KCoCl<sub>3</sub> (P6<sub>3</sub>/mmc) | r2SCAN+U shifted to the HSE06 gap | absorption threshold for vertical transitions at α = 1 μm⁻¹ 4.42 eV | computed absorption onset energy minus bandgap 0.12 eV | absorption threshold for vertical transitions at α = 10 μm⁻¹ 5.28 eV | coefficient of direct absorption for 589 nm light 0.00 per μm | photovoltaic efficiency limit of a 0.5 μm film from direct optical transitions 0.0 %
BiAl₂Se₄ (P4/nnc, No. 126) | r2SCAN+rVV10 shifted to the HSE06 gap | absorption threshold for vertical transitions at α = 1 μm⁻¹ 3.06 eV | computed absorption onset energy minus bandgap 0.04 eV | absorption threshold for vertical transitions at α = 10 μm⁻¹ 3.15 eV | coefficient of direct absorption for 589 nm light 0.00 per μm | photovoltaic efficiency limit of a 0.5 μm film from direct optical transitions 3.8 %
NaAlTi3O8 (Cm) | r2SCAN shifted to the HSE06 gap | absorption threshold for vertical transitions at α = 1 μm⁻¹ 4.46 eV | computed absorption onset energy minus bandgap 0.19 eV | absorption threshold for vertical transitions at α = 10 μm⁻¹ 4.87 eV | coefficient of direct absorption for 589 nm light 0.00 per μm | photovoltaic efficiency limit of a 0.5 μm film from direct optical transitions 0.0 %
Cs2RbPO4 (Imm2) | r2SCAN shifted to the HSE06 gap | absorption threshold for vertical transitions at α = 1 μm⁻¹ 5.65 eV | computed absorption onset energy minus bandgap 0.90 eV | absorption threshold for vertical transitions at α = 10 μm⁻¹ 6.85 eV | coefficient of direct absorption for 589 nm light 0.00 per μm | photovoltaic efficiency limit of a 0.5 μm film from direct optical transitions 0.0 %
LiFeSe<sub>4</sub>O<sub>10</sub> (Pnc2) | r2SCAN+U shifted to the HSE06 gap | absorption threshold for vertical transitions at α = 1 μm⁻¹ 3.11 eV | computed absorption onset energy minus bandgap 0.18 eV | absorption threshold for vertical transitions at α = 10 μm⁻¹ 3.96 eV | coefficient of direct absorption for 589 nm light 0.00 per μm | photovoltaic efficiency limit of a 0.5 μm film from direct optical transitions 3.6 %
Sn2(SO4)F2·H2O (P21/c) | r2SCAN+rVV10 shifted to the HSE06 gap | absorption threshold for vertical transitions at α = 1 μm⁻¹ 4.97 eV | computed absorption onset energy minus bandgap 0.15 eV | absorption threshold for vertical transitions at α = 10 μm⁻¹ 5.10 eV | coefficient of direct absorption for 589 nm light 0.00 per μm | photovoltaic efficiency limit of a 0.5 μm film from direct optical transitions 0.0 %
Ba<sub>3</sub>Y<sub>2</sub>WO<sub>9</sub> (P-3m1) | r2SCAN shifted to the HSE06 gap | absorption threshold for vertical transitions at α = 1 μm⁻¹ 4.21 eV | computed absorption onset energy minus bandgap 0.33 eV | absorption threshold for vertical transitions at α = 10 μm⁻¹ 4.68 eV | coefficient of direct absorption for 589 nm light 0.00 per μm | photovoltaic efficiency limit of a 0.5 μm film from direct optical transitions 0.0 %
SrNiF<sub>6</sub> (R-3m) | r2SCAN+U shifted to the HSE06 gap | absorption threshold for vertical transitions at α = 1 μm⁻¹ 4.20 eV | computed absorption onset energy minus bandgap 0.26 eV | absorption threshold for vertical transitions at α = 10 μm⁻¹ 4.53 eV | coefficient of direct absorption for 589 nm light 0.00 per μm | photovoltaic efficiency limit of a 0.5 μm film from direct optical transitions 0.0 %